Calculated properties

Compound, Space group, Case, Method, WF [eV], observed
Th4AuAs3, R-3m, (01-18) surface plane, r2SCAN+rVV10, 3.25, -
Hf3ZrC2N2, C2/m, "(010) surface plane, 8.1 Å slab", HSE06, 2.98, -
Ta3Mo8, C2/m, "(110) surface plane, 8.3 Å slab", HSE06, 3.95, -
Hf3Be2B4, C2/m, (112) surface plane, r2SCAN, 4.21, -
Sc3N, P6322, (11-20) surface, r2SCAN, 3.31, -
Y3Ru2Ge4, C2/m, "(010) surface plane, 4.3 Å slab", N12, 3.60, -
Y2Au2In, P4/mbm, "(110) surface plane, top layer Au, then Y2Au2", r2SCAN, 4.36, -
FePdSi, Pnma, (110) surface plane, r2SCAN, 4.49, -
RbO2F2, C2/m, "(100) surface, 13.3 Å film", PBEsol, 5.95, -
YbCd, Pm-3m, "(110) surface, ending in YbCd over YbCd", r2SCAN, 3.31, -
La3MgBi5, P63/mcm, (11-20) surface plane, PBEsol, 3.70, -
HfTi2, P6/mmm, (10-11) surface plane, r2SCAN, 3.93, -
Ca6TaO8, Fm-3m, "(100) surface plane, top layer O, then Ca4O2", r2SCAN, 2.88, -
LiCuSb, F-43m, (110) surface plane, PBEsol, 4.36, -
θ-TaN, P-6m2, "(10-10) surface, ending in Ta over N", r2SCAN, 5.55, "TaN (phase not stated): work function 4.3 eV (film, approximate, gate metal)"
WPt4, I4/m, "(110) surface plane, 13.2 Å slab", HSE06, 5.00, -